Simulation summary

Formula & Space group & System & Theory & Cleaving energy [J m⁻²] \\
\hline
Al2 Se1 Te1 & R3m, #160 & two-dimensional structure, thickness of 3 layers & PET-OMAD-S+D3(BJ) (machine-learned potential) & 0.5 \\